Within r²SCAN+U+rVV10, Rb2VI5 [Cm] is found to have a conventional cell volume (Z = 2) of 715.2 Å³.